First-principles data

Formula & Symmetry & Method & Remark & Result \\
\hline
Re(NH3)2O(OH)2·2H2O & P-1 & r2SCAN+rVV10 & the magnetic order is undecided & net magnetic moment 0.1 μB per atom \\
tetragonal Sr2Pt4Sn3Bi & P-4m2, no. 115 & r²SCAN & - & formation energy -0.8 eV per atom \\
orthorhombic BaRhIn3Sn & Pmma, no. 51 & r²SCAN & - & colour CIELAB (L*) 81; colour CIELAB (a*) -1; colour CIELAB (b*) 4; colour CIELAB (C*) 4 \\
cubic LuRh3B & Pm-3m, no. 221 & r²SCAN & - & field gradient Vzz (Lu) 0.00 ×10²¹ V/m²; field gradient Vzz (Rh) -3.29 ×10²¹ V/m²; field gradient's asymmetry (Rh) 0.00; field gradient Vzz (B) 0.00 ×10²¹ V/m² \\